r2SCAN meta-GGA run on WTi5N3 [P3m1] finished: volume of the conventional unit cell = 111.1 Å³, number of atoms in the cell = 9
r2SCAN meta-GGA run on SiAs2O5 [I-4] finished: conventional cell volume (Z = 4) = 1000 Å³, volume per atom = 31.25 Å³
r2SCAN meta-GGA run on Pb6ZnSe7 [I4/mmm] finished: unit cell volume (28 atoms) = 799.2 Å³
r2SCAN meta-GGA run on perovskite KNiF3 [Pm-3m] finished: volume of the conventional unit cell (Z = 1) = 64.40 Å³, volume per atom = 12.88 Å³
DFT-LDA run on wurtzite BP [P6_3mc] finished: volume of the unit cell (Z = 2) = 46.24 Å³
r2SCAN+rVV10 run on BaHSI [P6_3mc] finished: unit-cell volume = 264.8 Å³, number of atoms in the cell = 8
GGA-PBEsol run on ZnHgTe2 [P4/mmm] finished: volume of the unit cell = 100.4 Å³, number of atoms in the cell = 4
r2SCAN meta-GGA run on LaSc2P3 [P-3m1] finished: unit cell volume = 129.8 Å³, number of atoms in the cell = 6, volume per atom = 21.64 Å³